Calculated properties

At the HSE06 level, the (001) face of cadmium pyrophosphate (Cd2P2O7) (space group P-1) (top layer 2 O, then CdO, from the bulk band edges) shows a surface electron affinity of 4.2 eV.
According to r²SCAN, Cl1 Gd1 Mo1 O4(110) surface (space group C2/m) (top layer Cl, then O, from the bulk band edges) has a surface electron affinity of 5.5 eV.
According to r2SCAN+rVV10, S4 Sn1 Sr3(101) surface (space group I4/mmm) (top layer half a layer of SnS, then SrS, from the bulk band edges) has a surface electron affinity of 3.2 eV.
According to r2SCAN+D3(BJ), an atomically thin sheet of Bi2 S1 Sb4 Te8 (space group Cm) (2 monolayers) (remark: doubtful) has a surface electron affinity of 4.4 eV.
At the r²SCAN level, glaserite-type K3HoV2O8(0001) surface (top layer half a layer of K, then O, from the bulk band edges) (remark: 4f levels left out) shows a surface electron affinity of 2.6 eV.
According to r²SCAN, the (100) face of rubidium hypophosphite (RbH2PO2) (space group Pnma) (top layer H, then RbPO2, from the bulk band edges) has a surface electron affinity of 0.3 eV.
At the r²SCAN level, Cu1 O1 Sb1 Se1(110) surface (space group Aem2) (top layer Sb, then Se, from the bulk band edges) shows a surface electron affinity of 4.0 eV.